Simulation summary

FeNiRh2Pt [P2_1/m, #11]; r²SCAN; unit cell volume 133.1 Å³; number of formula units Z 2
half-Heusler MgPtSb; PET-OMat-S (machine-learned potential); unit cell volume 257.0 Å³; number of formula units Z 4
ordered Cd0.5Zn0.5 [Pnma, #62]; r²SCAN; unit cell volume 148.6 Å³; number of atoms in the cell 8; volume per atom 18.57 Å³
NbWSe4 [Cm, #8]; GFN1-xTB (tight binding); unit cell volume 214.6 Å³; number of atoms in the cell 12; volume per atom 17.89 Å³
MgGa2SnN4 [Pmm2, #25]; PET-OMat-S (machine-learned potential); unit cell volume 104.5 Å³; number of atoms in the cell 8
AgPt3Au2 [C2, #5]; PBEsol; unit cell volume (12 atoms) 190.5 Å³
In7P2As3Sb2 [R3m, #160]; PBEsol; unit cell volume (hexagonal axes, Z = 3) 1225 Å³
ScNiCu2 [I4/mmm, #139]; r²SCAN; unit cell volume 105.8 Å³; number of atoms in the cell 8
In4Al2P3As3 [Cm, #8]; TPSS; unit cell volume 615.2 Å³; number of atoms in the cell 24
MnF3·3H2O [P2_1/c, #14]; r2SCAN+U+rVV10; unit cell volume (Z = 4) 493.5 Å³; volume per atom 9.490 Å³
KBaPSe4 [Pnma, #62]; r2SCAN+rVV10; unit cell volume (28 atoms) 865.2 Å³; volume per atom 30.90 Å³
Ge3Si [Cm]; LDA; unit cell volume 171.7 Å³; number of atoms in the cell 8; volume per atom 21.46 Å³